Calculated properties

r²SCAN run on Mg2IrAg (space group Fm-3m) finished: volume-specific absorption cross-section σ_abs/V of a small sphere in H₂O (400–700 nm) = 23 μm²/μm³, volume-specific absorption cross-section σ_abs/V of a small sphere in H₂O (700–1350 nm) = 3.9 μm²/μm³
HSE06 with spin–orbit coupling run on In5SnSb3Te (space group P1) finished: effective mass of electrons = 0.02 m0
r²SCAN run on La2Pt5Bi (space group P-3m1) finished: bulk modulus B = 73 GPa
r²SCAN run on Ta2Cr2C3 (space group C2/m) finished: net magnetization = 0.0 μB per atom
r2SCAN+rVV10 run on KBaCrO3I (space group P4/nmm) finished: volume = 19 Å^3/atom
r²SCAN run on FeN (space group Pmmn) finished: density of states effective mass for electrons = 3.5 m0, NC (300 K) = 1.7e+20 cm⁻³, energy difference from the first conduction band to the next with the same spin = 0.00 eV, hole mass = 1.4 m0, valence band DOS mass = 2.5 m0, valence-band effective DOS at 300 K = 9.9e+19 cm⁻³
GGA-PBEsol run on Mg5Y (space group P4/mmm) finished: ρλ product along [001] = 19.03 10⁻¹⁶ Ω m²
r²SCAN run on MgZr5Zn4 (space group P4/mmm) finished: average Bader volume per Mg atom = 7.0 Å3, average Bader volume per Zr atom = 19.8 Å3, average Bader volume per Zn atom = 20.4 Å3
r²SCAN run on Ca5MgPd6 (space group Immm) finished: volume-specific absorption cross-section σ_abs/V of a small sphere in H₂O (400–700 nm) = 38 μm²/μm³, volume-specific absorption cross-section σ_abs/V of a small sphere in H₂O (700–1350 nm) = 4.1 μm²/μm³
r²SCAN run on CaAcRhZn (space group Amm2) finished: reflectance at a wavelength of 450 nm = 53 %, reflectance at a wavelength of 550 nm = 53 %, reflectance at a wavelength of 633 nm = 54 %, reflectance at a wavelength of 650 nm = 55 %
r2SCAN+rVV10 run on Ag(NH3)2F·2NH3 (space group Pnna) finished: 2p orbital population per F atom (occupied states) = 5.7, occupied F 2p band center relative to the valence band maximum = -2.83 eV
r²SCAN run on SrCa2ZnF8 (space group P2/m) finished: volume = 13 Å^3/atom
DFT-LDA run on Bi2SnTe (space group I-42d) finished: lowest q = 0 optical phonon frequency ν_opt (minus sign if imaginary) = -37.78 cm⁻¹
r2SCAN+rVV10 run on BaLa2S4 (space group I-42d) finished: elastic stiffness C11 = 125 GPa, elastic stiffness C12 = 40.5 GPa, elastic stiffness C13 = 33.7 GPa, elastic stiffness C33 = 132 GPa, elastic stiffness C44 = 31.7 GPa, elastic stiffness C66 = 24.9 GPa
r²SCAN run on LaMgCdGe2 (space group I-4m2) finished: magnitude of e²qQ/h at the Mg site = 1.63 MHz, highest Mg NQR frequency = 0.489 MHz, Vzz(Ge) = 10.7 ×10²¹ V/m², EFG asymmetry (Ge) = 0.71, magnitude of e²qQ/h at the Ge site = 50.6 MHz, highest Ge NQR frequency = 8.08 MHz
r2SCAN+rVV10 run on Au (111)–W-terminated W2B (001) (CuAl2 structure) interface finished: interfacial work of separation = 3.86 J m⁻², work of adhesion (limited to the metal's work of cohesion) = 2.45 J m⁻², contact angle = 0 degrees, interlayer distance at the interface = 2.27 Å
HSE run on PdGeTe3 (space group C2/m) finished: calculated minimum vertical band gap = 0.682 eV, median photon energy hν for optical transitions = 2.893 eV
HSE run on AgIn(SeO3)2 (space group Pnma) finished: calculated electronic band gap = 4.7 eV
r²SCAN run on LiAg3HfS4 (space group P-43m) finished: calculated minimum direct band gap with spin-orbit coupling = 2.08 eV
r2SCAN+rVV10 run on 2H-lead(II) iodide, at 300 K finished: phonon frequency at which cumulative κ_lat reaches 50% of the total = 22 cm⁻¹, phonon frequency at which cumulative κ_lat reaches 90% of the total = 80 cm⁻¹
revPBE run on thortveitite-type manganese(II) pyrophosphate (space group C2/m) (remark: in its own antiferromagnetic order) finished: net magnetization = 0.0 μB per atom
DD-r2SCANH run on Hf2ZrTiO8 (space group C2/m), +1.5% biaxial strain in the (001) plane, other dimensions held finished: calculated minimum vertical band gap = 4.477 eV
GGA-PBEsol run on CaMgTe2 (space group R-3m) finished: lowest q = 0 optical phonon frequency ν_opt (minus sign if imaginary) = 81.66 cm⁻¹, average electronic part of the relative permittivity = 7.672, average lattice thermal conductivity at 300 K = 3.917 W/m·K, phonon thermal conductivity κph in the plane normal to c at 300 K = 3.686 W/m·K, lattice thermal conductivity in the c direction at 300 K = 4.380 W/m·K, lattice thermal conductivity (κxx + κyy + κzz)/3 at 300 K with one isotope per element = 3.998 W/m·K
PET-MAD-S 1.6 (machine-learned potential) run on Pb2Se3S (space group Fmm2) (remark: doubtful: the cell and its end members may not have kept one structure) finished: energy of mixing ΔE_mix (reference states: PbSe2 and PbS2, both in space group I4/mcm) = 13.22 meV atom⁻¹
r2SCAN shifted to the HSE06 gap run on PbZnP2O7 (space group P21/c) finished: index of refraction at 589 nm almost perpendicular to the ab-plane = 1.80, RI at 589 nm (along b) = 1.80, refractive index at 589 nm in a direction 10° from the a axis = 1.82
r²SCAN run on Ti2Ag (space group I4/mmm) finished: average on-site force constant of Ti = 142 N/m, average on-site force constant of Ag = 76 N/m
r²SCAN run on Ba2MgGa7 (space group P-4m2) (remark: metallic, and in good metals electrons carry most of the heat) finished: ratio of bulk modulus to shear modulus = 1.42, vl = 4.13 km/s, transverse wave speed cT = 2.49 km/s, average sound speed v_avg = 2.75 km/s, Debye temperature = 288 K, κL,min = 0.63 W/m·K
r2SCAN+U run on Cu2CoB2O6 (space group P21/c) finished: density of states effective mass for electrons = 11 m0, NC (300 K) = 9.1e+20 cm⁻³, energy difference from the first conduction band to the next with the same spin = 0.00 eV, hole mass = 4.5 m0, valence band DOS mass = 5.1 m0, valence-band effective DOS at 300 K = 2.9e+20 cm⁻³
r2SCAN+rVV10 run on Ta2Mo (space group I4/mmm) finished: shear modulus = 61 GPa, modulus of elasticity = 168 GPa
DD-RSH-CAM run on chromium oxide trifluoride (CrOF3) (space group P41) finished: calculated max. energy gap near EF = 7.756 eV, calculated E_LUMO − E_HOMO = 7.756 eV, largest atomic spin magnetic moment = 1.492 μ_B
PET-OMat-S (machine-learned potential) run on LiCuInGaTe4 (space group I-4) finished: bulk modulus B = 34 GPa
r2SCAN+U shifted to the HSE06 gap run on NiNb2Te2O10 (space group P-1) finished: refractive index extrapolated to infinite wavelength = 2.20, optical permittivity ε_opt = 4.86, 589 nm refractive index = 2.27, double refraction at long wavelengths = 0.176, birefringence at a wavelength of 589 nm = 0.197, V-number = 24